DFT results

Task: estimate the DFT (r2SCAN) result for ZnIn$_{5}$ in C2/m, #12.
Answer: number of electrons in occupied 3d states per Zn atom 10, barycentre of the filled part of the Zn 3d band referenced to the Fermi energy -7.54 eV, number of electrons in occupied 5s states per In atom 1.3, barycentre of the filled part of the In 5s band referenced to the Fermi energy -4.63 eV, number of electrons in occupied 5p states per In atom 1.9 and barycentre of the filled part of the In 5p band referenced to the Fermi energy -3.66 eV

Task: estimate the r2SCAN+U result for Rb$_{2}$MnF$_{6}$ in Fm$\bar{3}$m, #225.
Answer: number of electrons in occupied 4p states per Rb atom 6.0, occupied Rb 4p band centre relative to the VBM -6.53 eV, number of electrons in occupied 3d states per Mn atom 4.6, occupied Mn 3d band centre relative to the VBM -2.99 eV, number of electrons in occupied 2p states per F atom 5.6 and occupied F 2p band centre relative to the VBM -1.51 eV

Q: What does DFT (r2SCAN) give for KNd(SO$_{4}$)$_{2}$·H$_{2}$O in P2$_{1}$/c, #14?
A: The number of electrons in occupied 3p states per S atom is 1.2, the occupied S 3p band centre relative to the VBM is -5.90 eV, the number of electrons in occupied 2p states per O atom is 4.9 and the occupied O 2p band centre relative to the VBM is -2.72 eV.

Task: estimate the r2SCAN+rVV10 result for rhombohedral Na7USe6 in R3.
Answer: number of electrons in occupied 6d states per U atom 2.6, number of electrons in occupied 5f states per U atom 2.8, occupied U 5f band centre relative to the VBM -0.56 eV, number of electrons in occupied 4p states per Se atom 4.9 and occupied Se 4p band centre relative to the VBM -1.25 eV

Task: estimate the r2SCAN+rVV10 result for C16H13BF2O3 in P-1.
Answer: number of electrons in occupied 2p states per O atom 4.4, occupied O 2p band centre relative to the VBM -4.98 eV, number of electrons in occupied 2p states per F atom 5.5 and occupied F 2p band centre relative to the VBM -4.90 eV

Task: estimate the DFT (r2SCAN) result for La4CuN2 in Cmcm.
Answer: number of electrons in occupied 2p states per N atom 3.9 and barycentre of the filled part of the N 2p band referenced to the Fermi energy -2.82 eV

Q: What does DFT (r2SCAN) give for PtSnSb in P2/m, #10?
A: The number of electrons in occupied 5s states per Sb atom is 1.7, the barycentre of the filled part of the Sb 5s band referenced to the Fermi energy is -9.50 eV, the number of electrons in occupied 5p states per Sb atom is 3.2 and the barycentre of the filled part of the Sb 5p band referenced to the Fermi energy is -3.39 eV.

Q: What does DFT (r2SCAN) give for Ba2PdAl7 in P-4m2?
A: The number of electrons in occupied 5p states per Ba atom is 5.9, the barycentre of the filled part of the Ba 5p band referenced to the Fermi energy is -13.33 eV, the number of electrons in occupied 4d states per Pd atom is 9.4, the barycentre of the filled part of the Pd 4d band referenced to the Fermi energy is -3.09 eV, the number of electrons in occupied 3p states per Al atom is 2.4 and the barycentre of the filled part of the Al 3p band referenced to the Fermi energy is -2.69 eV.